Calculated properties

crystal & symmetry & case & method & remark & computed band-gap energy [eV] & measured \\
\hline
Zn8Ga15BO32 & R-3m & - & r2SCANh & - & 4.18 & - \\
Ba2Sr9Ca & P4/mmm & - & DFT-r2SCAN & - & 0.00 & - \\
hexagonal La2O3 & P-3m1 & +0.75% uniaxial strain along [1-100] & mBEEF & - & 4.33 & unstrained La2O3 (P-3m1): band gap = 5.5 eV \\
CrCmO3 & Pnma & - & r2SCAN+U & - & 2.85 & - \\
chlorargyrite (AgCl) & - & on the r2SCAN structure & DFT-HSE06 & - & 2.42 & band gap = 3.2 eV (rock-salt, 300 K, indirect) \\
GaV4N2S & P-6m2 & - & DFT-r2SCAN & - & 0.00 & - \\
YBO2S & Cmc21 & - & GW (G0W0 from r2SCAN) & - & 5.12 & - \\
MgZrSe3 & P21/m & - & r2SCAN+rVV10 & - & 0.63 & - \\
Na2PtIr2S6 & C2/m & - & DFT-HSE06 & - & 1.86 & - \\
La6RhCo2 & P-31m & (10-10) surface, 12.1 Å film & DFT-HSE06 & - & 0.00 & - \\
Cs2PbZnO4 & I-4 & - & DFT-HSE06 & - & 2.39 & - \\
NH3BH3 & Cmc21 & - & r2SCAN+rVV10 & - & 6.45 & - \\
SnS(100) surface & I4/m & 11.1 Å film & WC & - & 1.22 & bulk SnS (Pnma): band gap = 1.08 eV (300 K, optical absorption) \\
Ga2Al2B2Sb5P & C2 & - & M06 & - & 1.17 & - \\
ordered Mg1.5Zn0.5OS & C2 & - & DFT-PBEsol & - & 2.21 & - \\
SrZrO3 & R3c & - & DFT-HSE06 & - & 5.27 & - \\
Mg2BiN & R-3m & - & SCAN+rVV10 & - & 0.00 & - \\
GaSi3C3N & Pm & - & GW (G0W0 from r2SCAN) & - & 3.94 & - \\
Na3Ca3P2Sb & P-62m & - & DFT-HSE06 & - & 1.35 & - \\
Cs2LiGdAt6 & Fm-3m & - & r2SCAN+rVV10 & - & 2.12 & - \\
W2RhAl & I4/mmm & on the lattice of W2RhCo & DFT-HSE06 & - & 0.00 & - \\
AuAg2In & F222 & - & DFT-r2SCAN & - & 0.00 & - \\
hashemite (BaCrO4) & - & - & r2SCAN+D3 & - & 3.24 & band gap = 2.63 eV \\
Sc2SeS & R3m & - & DFT-PBEsol & - & 0.00 & - \\
Al2P4N3As3 & Amm2 & on the lattice of Al2B4N3As3 & HSE06+D3(BJ) & - & 0.00 & - \\
Ca2PdF6 & Cmce & - & DFT-HSE06 & - & 3.78 & - \\
Li3DyEr2S6 & C2/m & - & DFT-HSE06 & 4f levels left out & 2.89 & - \\
Ag2Zn2TeO6 & C2/m & - & DFT-HSE06 & - & 2.13 & - \\
BaFeF4 & Cmc21 & - & DFT-HSE06 & - & 3.92 & - \\
InVO4 & Pca21 & - & r2SCANh & - & 2.78 & - \\
Cu2AlBS4 & I-4 & -0.8% biaxial strain in the (001) plane & HLE17 & - & 3.15 & - \\
In3Te2 & R-3m & - & r2SCAN+rVV10 & - & 0.00 & - \\